Computed values

According to HSE06+D3(BJ), Nb$_{4}$S$_{6}$TeSe (Pm) has a theoretical band-gap energy of 0.00 eV.

At the r²SCAN+rVV10 level, C$_{7}$H$_{6}$CuIN$_{4}$ (P$\bar{1}$) shows a Cu 3d orbital occupancy per atom of 9.7, a VBM-referenced center of mass of the occupied Cu 3d partial DOS of -1.11 eV, a C 2p orbital occupancy per atom of 2.4, a VBM-referenced center of mass of the occupied C 2p partial DOS of -6.57 eV, a N 2p orbital occupancy per atom of 3.0 and a VBM-referenced center of mass of the occupied N 2p partial DOS of -6.02 eV.

At the r²SCAN with HSE06's shift level, glassy Zn-Sn-Ga-O (cation ratio Zn:Sn:Ga = 53:26:21) (remark: a learned potential made the glass) shows a refractive index at 633 nm of 2.032.

At the DFT (r2SCAN) level, BeZnSn$_{2}$As$_{4}$ (I$\bar{4}$) shows an optical permittivity ε$_{opt}$ of 12.4, an ionic dielectric constant of 2.01, a refr. index of 3.52, a birefringence Δn of 0.057, a reflectivity below the band gap of 0.311 and an electronic polarizability volume of 35.8 Å³ per formula unit.

According to OFR2, K$_{2}$FeRuO$_{6}$ (R3m) (-0.5% uniaxial strain along [0001]) has a magnetization M of 0.16 Bohr magnetons per atom.

According to hybrid DFT (HSE06), YCuS$_{2}$ (P$\bar{4}$2$_{1}$m) has a theoretical band-gap energy of 2.31 eV.

According to r²SCAN with spin–orbit coupling, PbI$_{2}$ (lead(II) iodide) (P6$_{3}$mc) has a hole-band spin splitting of 0.00 meV and a CB spin splitting of 0.00 meV.

According to DFT (r2SCAN), the (1 0 0) face of Zn$_{4}$P$_{6}$N$_{12}$Te (I$\bar{4}$3m) (terminated by half a plane of P, with 2 Zn beneath, from the bulk band edges) has a surface ionization potential (IP) of 6.53 eV.